Computed values

Compound	Symmetry	Method	Result
Ca2Sc2CBi2	No. 139	r2SCAN	distance between the nearest scandium and carbon atoms 2.30 angstrom; distance between the nearest calcium and carbon atoms 2.58 angstrom; distance between the nearest scandium and bismuth atoms 3.16 angstrom
CoSnSb	No. 216	r2SCAN	distance between the nearest cobalt and antimony atoms 2.68 angstrom; distance between the nearest cobalt and tin atoms 2.68 angstrom
La2Pd4AgSi3	No. 115	r2SCAN	distance between the nearest palladium and silicon atoms 2.38 angstrom; distance between the nearest palladium and silver atoms 2.61 angstrom; distance between the nearest lanthanum and palladium atoms 3.24 angstrom
SrEr2O4	Pnma	r2SCAN	distance between the nearest erbium and oxygen atoms 2.19 angstrom; distance between the nearest strontium and oxygen atoms 2.59 angstrom
Ac2SnS5	No. 55	r2SCAN	distance between the nearest tin and sulfur atoms 2.56 angstrom; distance between the nearest actinium and sulfur atoms 2.93 angstrom
HfIr6Ga5	No. 71	r2SCAN	distance between the nearest iridium and gallium atoms 2.60 angstrom; distance between the nearest hafnium and iridium atoms 2.73 angstrom
Fr3HI2	No. 164	r2SCAN+rVV10	distance between the nearest francium and hydrogen atoms 3.37 angstrom; distance between the nearest francium and iodine atoms 3.86 angstrom
Sc2Ti4Ga3C3	No. 15	r2SCAN	distance between the nearest titanium and carbon atoms 2.09 angstrom; distance between the nearest scandium and carbon atoms 2.31 angstrom; shortest Ga–Ga bond length 2.74 angstrom
Ca4NiAg	No. 15	r2SCAN	distance between the nearest calcium and nickel atoms 2.90 angstrom; distance between the nearest calcium and silver atoms 3.10 angstrom
CsPbRhF6	No. 74	r2SCAN	distance between the nearest rhodium and fluorine atoms 1.98 angstrom; distance between the nearest lead and fluorine atoms 2.40 angstrom; distance between the nearest cesium and fluorine atoms 3.02 angstrom
Ti2TaRh5	No. 55	r2SCAN	distance between the nearest tantalum and rhodium atoms 2.56 angstrom; distance between the nearest titanium and rhodium atoms 2.58 angstrom
Mg2Pt3Si5	No. 36	r2SCAN	distance between the nearest platinum and silicon atoms 2.40 angstrom; distance between the nearest magnesium and platinum atoms 2.64 angstrom; distance between the nearest magnesium and silicon atoms 2.76 angstrom